[r²SCAN] tetragonal Al2Ir2NiCoTi2 [P-4m2]: electron occupation of the 5d subshell per iridium atom = 8.1, DOS-weighted average of E − EF over occupied Ir 5d states = -3.78 eV, electron occupation of the 3p subshell per aluminum atom = 2.5, DOS-weighted average of E − EF over occupied Al 3p states = -4.09 eV
[r²SCAN] tetragonal Ir9Ta2Zr [P4/mmm]: N_4d(EF) of Zr in states/(eV·Zr atom) = 0.13, N_5d(EF) of Ta in states/(eV·Ta atom) = 0.15, N_5d(EF) of Ir in states/(eV·Ir atom) = 0.41
[r2SCAN+rVV10] cubic Ti3InN(110)/tetragonal ZrSiS(001): work of interfacial separation = 2.38 J/m^2, shortest nearest-neighbor distance across the interface = 2.35 angstrom, contact potential difference Φ(Ti3InN) − Φ(ZrSiS) = -1.32 eV
[r2SCAN+rVV10] monoclinic V2TiAg2Te6 [C2/m]: volume magnetization μ0M = 0.18 T, spin polarization at EF = 62 %
[GGA-PBEsol] tetragonal GaIn4NAs4 [I-4]: formation energy from the elements = -0.14 eV/atom
[r²SCAN] tetragonal Pd2ScY [P4/mmm]: N_4d(EF) of Y in states/(eV·Y atom) = 0.59, N_3d(EF) of Sc in states/(eV·Sc atom) = 0.81, N_4d(EF) of Pd in states/(eV·Pd atom) = 0.18
[HSE] 1T-zirconium disulphide [P-3m1], Zr_{i} (remark: further charges may be stable): E(+2/+1) - E_VBM = 1.63 eV, E_CBM - E(+2/+1) = 0.08 eV, E(+1/0) - E_VBM = 1.69 eV, E_CBM - E(+1/0) = 0.02 eV
[r2SCAN with spin–orbit coupling] TiS5 [Cmcm] (remark: The undoped crystal's own electrons and holes change the coefficient by 10 μV/K or more up to 10¹⁹ per cm³ at 300 K, up to 10¹⁹ at 600 K and up to 10²⁰ at 900 K, and the second set's often at heavier doping and lower temperature too. Those values, of which some even have their sign reversed, hang on the gap, and on giving electrons and holes the same relaxation time. r2SCAN usually makes a gap too narrow. HSE06 gives these bands a gap of 0.06 eV): ratio of electrical conductivity to relaxation time at 300 K without doping = 3.3 ×10¹⁸ per Ω m s, ratio of electrical conductivity to relaxation time at 600 K without doping = 9.0 ×10¹⁸ per Ω m s, ratio of electrical conductivity to relaxation time at 900 K without doping = 14 ×10¹⁸ per Ω m s
[r²SCAN] LaGa3 [P63/mmc]: formation energy from the elements = -0.66 eV/atom
[r2SCAN+rVV10] trigonal BiCaLiCl6 [P-31c]: electron occupation of the 6s subshell per bismuth atom = 2.0, VBM-referenced center of mass of the occupied Bi 6s partial DOS = -8.63 eV, electron occupation of the 6p subshell per bismuth atom = 1.8, electron occupation of the 3p subshell per chlorine atom = 5.6, VBM-referenced center of mass of the occupied Cl 3p partial DOS = -1.51 eV
[r2SCAN+rVV10] C18H8BrClF2O3 [P-1]: formation energy relative to the convex hull = 296 meV per atom, atomization energy per atom = 5.41 eV/atom, density = 1.87 g/cm3
[r²SCAN] tetragonal ZnLa2BaS5 [I4/mcm], at T = 600 K: κL along a in a single 100 nm grain = 0.73 W m-1 K-1, κL along b in a single 100 nm grain = 0.73 W m-1 K-1, lattice thermal conductivity κL of an individual 100 nm crystallite along the c axis = 0.72 W m-1 K-1
[r²SCAN] Ac4AsPH4Br2 [C2/m]: mean high-frequency relative permittivity = 6.629, long-wavelength refractive index n∞ averaged over polarisation directions = 2.575
[r2SCAN+rVV10] amorphous Hf62Y38 oxynitride with 41% N (remark: a learned potential made the glass; this method failed its lab check; its conductivities tend to be low): Allen–Feldman κ at 600 K = 0.874 W m-1 K-1
[r2SCAN+rVV10] orthorhombic V2B3(010)/orthorhombic SrHfO3(010): shortest nearest-neighbor distance across the interface = 1.96 angstrom, interface dipole = 0.795 eV
[r²SCAN] orthorhombic Sn2CaBa3 [Ibam], neutral V_{Ca}, in the calcium-rich limit: unrelaxed E_form = 2.48 eV, total moment difference (final − initial) = 0.0 Bohr magnetons